Mg3IrO6 (space group P21/c) was studied in r²SCAN, where its density equals 5.93 g/cm³, its energy above competing phases equals 53 meV/atom and its cohesive energy equals 4.97 eV/atom.

Within r²SCAN+rVV10, LuBiSnO6 (space group P2/c) is found to have a density of 8.95 g/cm³ and a cohesive energy of 5.23 eV/atom.

Within r²SCAN, orthorhombic TiC10 (space group #65) is found to have a density of 2.83 g/cm³, an energy above competing phases of 266 meV/atom, a cohesive energy of 7.26 eV/atom and a states at Fermi level of 0.14 per eV per atom.

monoclinic PtCoNi2Ge4 (space group #6) was studied in r²SCAN, where its density equals 9.855 g/cm³, its mean distance to the nearest neighbour equals 2.351 Å, its lattice constant a equals 5.355 Å, its lattice constant b equals 3.500 Å, its lattice constant c equals 5.951 Å and its β of the conventional cell equals 90.30 °.

Within r²SCAN, NiFe2B2N2Se2S (space group Pc) is found to have a density of 4.01 g/cm³, an energy above competing phases of 55 meV/atom, a cohesive energy of 5.16 eV/atom and a states at Fermi level of 0.18 per eV per atom.

Within r²SCAN, TaTi4W5 (space group P4/mmm) is found to have a density of 13.35 g/cm³, a mean distance to the nearest neighbour of 2.747 Å, a lattice constant a of 3.193 Å, a lattice constant c of 15.76 Å and a mean distance from the Ti site to its 8 nearest neighbours of 2.748 Å.

Within r²SCAN+rVV10, MgW2CoP4 (space group R3m) is found to have a density of 7.86 g/cm³, an energy above competing phases of 93 meV/atom, a cohesive energy of 5.19 eV/atom and a states at Fermi level of 0.38 per eV per atom.

α-ThSi2-type CaSi2 was studied in r²SCAN, where its density equals 2.61 g/cm³, its energy above competing phases equals 24 meV/atom, its cohesive energy equals 4.21 eV/atom and its states at Fermi level equals 0.25 per eV per atom. Measurements on it find a density of 2.58 g/cm³ (α-ThSi2 type, high-pressure high-temperature synthesised form, X-ray diffraction).